First-principles data

| Crystal | Symmetry | Functional | Result |
|---|---|---|---|
| Yb2Ni12P7 | P-6 | rVV10 | volume of the unit cell 266.9 Å³; number of formula units Z 1 |
| TaScO4 | I-4m2, No. 119 | DFT-PBEsol | volume of the unit cell 157.4 Å³; number of formula units Z 2 |
| ScTi4P5 | C2/c | r2SCAN+rVV10 | volume of the unit cell (80 atoms) 1281 Å³ |
| Mg3N2 | Pbcn, No. 60 | DFT (r2SCAN) | volume of the unit cell (20 atoms) 232.4 Å³; volume per atom 11.62 Å³ |